NaSmF$_{4}$ [P1, triclinic] | DFT (r2SCAN) | bulk modulus 80 GPa
Nb$_{21}$S$_{8}$ [I4/m, tetragonal] | DFT (r2SCAN) | bulk modulus 192 GPa
La$_{2}$Nb$_{3}$Si$_{4}$ [Pnma, orthorhombic] | DFT (r2SCAN) | bulk modulus 118 GPa
Y$_{3}$CrAl$_{3}$Sn$_{2}$ [P$\bar{6}$2m, hexagonal] | DFT (r2SCAN) | bulk modulus 76 GPa